Calculations on GeSi in P-6m2 with HSE06 hybrid DFT yield a total magnetic moment of 0.00 μB per formula unit.